DFT results

Calculations on monoclinic AuBiSe2Y4 (P2/m, no. 10) with r2SCAN+rVV10 yield a Bi 6p orbital occupancy per atom of 3.8, a bismuth 6p band centre (filled states only, Fermi level at zero) of -2.70 eV, a Se 4p orbital occupancy per atom of 4.6 and a selenium 4p band centre (filled states only, Fermi level at zero) of -4.79 eV.

With DFT-r2SCAN, we obtain for Ba3Pd4P4 (C2/m) an avg. Bader vol. (Ba) of 24.5 Å^3, an avg. Bader vol. (Pd) of 20.4 Å^3 and an avg. Bader vol. (P) of 21.1 Å^3.

With DD-RSH-CAM, we obtain for a native Cu interstitial (Cu_i) in trigonal CuS2Sc (P3m1, no. 156) a (+1/0) CTL above the VBM of 2.24 eV and a (+1/0) CTL below the CBM of 0.04 eV.

Calculations on monoclinic F11HgOs2 (C2/m, no. 12) with DFT-r2SCAN yield a total magnetic moment per atom of 0.00 μ_B/atom.

With r2SCAN+rVV10, we obtain for RuAl (110) in contact with Y2O3 (110) (remark: this method failed a lab check: a work of adhesion's change between two substrates) a work of separation W_sep of 1.36 J m⁻², an adhesion work (no more than twice the surface energy of the metal) of 1.36 J m⁻² and a contact angle (CA) of 120 degrees.

Calculations on CuGaSn (F-43m) with DFT (LDA) yield an average volume per atom of 18.1 Å³/atom.

Calculations on SbSe (Cm) with DFT (LDA) yield a density of states within about 0.4 eV of the Fermi energy of 0.182 states/eV per atom.

Calculations on trigonal Cl6Cs2MgV (P-3m1, no. 164) with r2SCAN+U+rVV10 yield a ⟨q_Bader⟩(Cs) of 0.88 e, a ⟨q_Bader⟩(Mg) of 1.73 e, a ⟨q_Bader⟩(V) of 1.41 e and a ⟨q_Bader⟩(Cl) of -0.82 e.

With DFT-r2SCAN, we obtain for cubic AlFe4Nb (F-43m, no. 216) a calculated Eg of 0.00 eV.

With DFT-r2SCAN, we obtain for orthorhombic ordered In0.2Ga0.8 (Fmmm, no. 69) a plasma frequency of 10.54 eV, an rms electron group velocity at EF of 15.3 ×10⁵ m/s, a ρ0λ product of 7.12 ×10⁻¹⁶ Ω m², a lowest plasma frequency ωp of 10.20 eV, a plasma frequency along the direction where it is highest of 10.74 eV and a best-axis ρλ of 6.79 ×10⁻¹⁶ Ω m².

With DFT-r2SCAN, we obtain for hexagonal silver fluoride (P63/mmc, no. 194) an energy above the convex hull of 0.0 meV atom⁻¹, a cohesive energy of 3.03 eV atom⁻¹ and a ρ_calc of 7.43 g/cm³. When AgF (Fm-3m) is measured, the cohesive energy is 571 kJ/mol (heats of formation). When AgF (rock salt (B1), Fm-3m) is measured, the density is 7.076 g/cm³.

With DFT-r2SCAN, we obtain for orthorhombic La4N2Pt (Cmcm, no. 63) a N 2p orbital occupancy per atom of 3.9 and a nitrogen 2p band centre (filled states only, Fermi level at zero) of -2.82 eV.

With r2SCAN+rVV10, we obtain for orthorhombic As4CuSn3 (Pmn21, no. 31) a formation energy of -0.03 eV atom⁻¹.

Calculations on cubic PtSbSn (P213, no. 198) with DFT-r2SCAN yield a ρ_calc of 10.39 g/cm³, a cohesive energy of 4.24 eV atom⁻¹ and a total DOS at the Fermi energy of 0.642 per eV per atom.

Calculations on triclinic vanadium fluorophosphate (P-1, no. 2) with r2SCAN+U yield an elastic constant C11 of 182 GPa, an elastic constant C12 of 14.0 GPa, an elastic constant C13 of 39.2 GPa, an elastic constant C22 of 151 GPa, an elastic constant C23 of 28.3 GPa and an elastic constant C33 of 160 GPa.

Calculations on substitutional S on the N site (S_N) in spinel germanium nitride (in equilibrium with the host's decomposition products) with r2SCAN with HSE06 band edges (remark: further charges may be stable) yield an energy of defect formation with the Fermi level at the gap centre of 2.72 eV.

Calculations on monoclinic ordered In0.6Ga0.4 (C2/c, no. 15) with DFT-r2SCAN yield a ⟨q_Bader⟩(In) of 0.17 e and a ⟨q_Bader⟩(Ga) of -0.25 e.

Calculations on the CuAu-I Ga0.5Al0.5As (210) surface with r2SCAN+rVV10 yield an E_surf of 1.13 J m⁻².

With r2SCAN+rVV10, we obtain for Ag (100) grown on CuBS2 (110) (remark: this method failed a lab check: work of separation) a work of separation W_sep of 0.658 J m⁻².

Calculations on argutite (germanium dioxide) with DFT-r2SCAN yield a polycrystalline shear modulus G of 149 GPa, a Young's modulus of a randomly oriented polycrystal of 373 GPa, an orientation-averaged Poisson's ratio of 0.253, an elastic stiffness constant C11 of 328 GPa, an elastic stiffness constant C12 of 186 GPa and an elastic stiffness constant C13 of 179 GPa. In the lab, GeO2 (P42/mnm) shows a shear modulus of 150.9 GPa (rutile, 293 K, Hill average of single-crystal elastic constants, ultrasonic pulse), a Young's modulus of 378 GPa (tetragonal, isotropic average), a Poisson's ratio of 0.26 (tetragonal, isotropic average), a C11 of 337.2 GPa (rutile structure, 298 K), a C12 of 188.2 GPa (rutile structure, 298 K) and a C13 of 187.4 GPa (rutile structure, 298 K).

Calculations on monoclinic Ba2O21Se2Ta6 (C2/m, no. 12) with DFT-r2SCAN yield a rigidity modulus of 55.1 GPa, an E-modulus of 146 GPa, a Poisson coefficient of 0.33, a ρ_calc of 6.85 g/cm³, a bulk modulus of 138 GPa and a universal anisotropy of 0.72.

Calculations on rhombohedral B6InLa4Ni2 (R-3m, no. 166) with DFT-r2SCAN yield a DOS at EF of 0.31 per eV per atom.

Calculations on rhombohedral Al2MgMnPt4 (R-3m, no. 166) with DFT-r2SCAN yield a spectral width of the hyperbolic regime of 0.00 eV and an avg. Im ε_inter for λ from 800 to 2500 nm of 18.

With HSE06+SOC, we obtain for tetragonal titanium diantimonide (I4/mcm, no. 140) a ni(300 K) of 4.2e+20 cm^-3, a ni(600 K) of 4.9e+20 cm^-3 and a ni(900 K) of 6.2e+20 cm^-3.

With r2SCAN+rVV10, we obtain for tetragonal Bi2LaPd (P4/nmm, no. 129) a reflectivity for light of wavelength 450 nm of 45 %, a reflectivity for light of wavelength 550 nm of 47 %, a reflectivity for light of wavelength 633 nm of 45 % and a reflectivity for light of wavelength 650 nm of 45 %.

Calculations on MgPtSn2 (P21/m) with DFT-r2SCAN yield a magnesium electric field gradient (Vzz) of -1.96 ×10²¹ V/m², an EFG asymmetry (Mg) of 0.98, a size of the Mg NMR quadrupolar coupling CQ of 9.42 MHz, a highest pure quadrupole resonance frequency of magnesium of 2.50 MHz, a tin electric field gradient (Vzz) of 6.91 ×10²¹ V/m² and an EFG asymmetry (Sn) of 0.39.

With DFT-r2SCAN, we obtain for the (010) surface of PbCd3Se2Te2 (Amm2) (10.1 Å film) an E_surf of 0.17 J m⁻².

With DFT-r2SCAN, we obtain for hexagonal ordered ZnGa0.5Al1.5 (P63/mmc, no. 194) an imaginary dielectric function ε2 (interband only) at 0.5 eV of 250, an imaginary dielectric function ε2 (interband only) at 0.75 eV of 152, an imaginary dielectric function ε2 (interband only) at 1 eV of 167, an imaginary dielectric function ε2 (interband only) at 1.25 eV of 102, an imaginary dielectric function ε2 (interband only) at 1.5 eV of 62 and an imaginary dielectric function ε2 (interband only) at 2 eV of 26.

Calculations on Mg3TeO6 (R3) with DFT-HSE06 yield an electronic part of the relative permittivity (εel) of 3.15, an index of refraction of 1.78, a birefringence magnitude of 0.010, a below-bandgap Fresnel reflectance of 0.078 and a high-frequency polarizability α∞ of 10.6 Å³ per formula unit.

With r2SCAN+rVV10, we obtain for CaF2 (110) grown on La2Zr2O7 (110) a work of separation W_sep of 1.10 J m⁻², a shortest film–substrate distance of 2.25 Å and an interface dipole (ID) of -0.26 eV.

Calculations on orthorhombic ordered Cu3In0.5Ga0.5 (Pmm2, no. 25) with DFT-r2SCAN yield a formation energy of -0.04 eV atom⁻¹.

Calculations on tetragonal AgBr4CoK (I-4, no. 82) with r2SCAN+U+rVV10 yield a size of the Br NMR quadrupolar coupling CQ of 116 MHz and a highest pure quadrupole resonance frequency of bromine of 61.4 MHz.